First-principles data

1. Zn3Ga4Al2 (P3m1): r2SCAN meta-GGA reflectance (450 nm) 93 %, reflectance (550 nm) 93 %, reflectance (633 nm) 93 %, reflectance (650 nm) 93 %